Simulation summary

| formula | space group | theory | coefficient of the T-linear term in the electronic heat capacity [mJ/(mol K²)] |
|---|---|---|---|
| Ti3Cu2O | P4132 | PBEsol+DMFT | 17.694 |